Calculated properties

With r2SCAN, harmonic, we obtain for BiLi3S3 (R-3) a r2SCAN first phonon gap ω_top/ω_bottom (no gap = 1) of 1, a r2SCAN ZPE of 42.5 meV/atom and a phonon entropy at 298 K calculated with r2SCAN of 194.6 J/(mol K).
Calculations on Hf4GeC2S (P-6m2) with r2SCAN yield an E_above_hull of 20 meV/atom, an energy of cohesion of 7.12 eV/atom, a density of states at the Fermi level of 0.35 per eV per atom, a bare electronic specific heat coefficient γ of 6.56 mJ/(mol K²), a D_calc of 11.38 g/cm^3 and a formation enthalpy with spin-orbit coupling of -1.179 eV/atom.